Computed values

DFT-r2SCAN predicts that BaNiPdAs2 in I-4m2 has an unscreened Drude ħω_p of 4.35 eV, an unscreened plasma energy (minimum over polarisation directions) of 2.49 eV, an energy of the lowest-lying plasmon of 12.98 eV, a plasmonic quality factor −ε_1/ε_2 at 633 nm of 0.01, a solar absorptance at zero transmittance of 49 % and a luminous transmittance of a 10 nm thick film of 53 %.